CeCm4N5 [No. 166] by r2SCAN -> average Ce Bader charge 1.83 e, average Bader charge of Cm 1.73 e, average N Bader charge -1.75 e
(210) ordered Mg0.75Cd0.25Se surface [No. 215], terminated by half a layer of MgCd, with 2 Se beneath, from the bulk band edges by HSE06 -> E_vac − E_VBM 6.8 eV
CaSn(BO3)2 [R-3], Sn on Ca's site, in the growth that favours it most by r2SCAN with HSE06 band edges (remark: further charges may be stable) -> defect formation energy at the valence band maximum (q = +2) -5.12 eV, defect formation energy at the valence band maximum (q = +1) -2.04 eV, defect formation energy at the valence band maximum (q = 0) 0.81 eV
rhombohedral perovskite LaAlO3, conduction electrons by HSE06+SOC -> S (600 K, doping 1e+18 cm⁻³) -572 μV K⁻¹, S (600 K, doping 1e+19 cm⁻³) -375 μV K⁻¹, S (600 K, doping 1e+20 cm⁻³) -187 μV K⁻¹, S (600 K, doping 1e+21 cm⁻³) -52 μV K⁻¹
WAl5 [P6322] by r2SCAN -> rms atomic displacement of tungsten per Cartesian direction at 298 K 0.052 Å, rms atomic displacement of aluminum per Cartesian direction at 298 K 0.073 Å
HfTi3Si2C6 [P3m1] by r2SCAN -> unit cell dimension a 3.287 Å, c-axis length 16.19 Å, density 4.934 g cm⁻³, ⟨d_NN⟩ 1.973 Å
CsTi2(PO3F)2(PO4)F2 [No. 13] by r2SCAN -> n(Cs 5p) per atom summed over filled states 6.0, VBM-referenced center of mass of the occupied Cs 5p partial DOS -5.57 eV, n(Ti 3d) per atom summed over filled states 1.9, VBM-referenced center of mass of the occupied Ti 3d partial DOS -3.95 eV, n(P 3p) per atom summed over filled states 1.0, VBM-referenced center of mass of the occupied P 3p partial DOS -5.15 eV
CaRhIn4 [No. 63] by r2SCAN -> real relative permittivity (n² − k²) at 633 nm -10, ε″(633 nm) 20